Simulation summary

| formula | space group | theory | Curie temperature excluding 4f moments [K] | magnetic ordering temperature in the mean-field approximation with 4f moments omitted [K] | Weiss constant θ without 4f-electron moments [K] | magnon bandwidth W [meV] |
|---|---|---|---|---|---|---|
| Dy6CoTe2 | P-62m | DFT (r2SCAN) | 84 | 143 | 143 | 61 |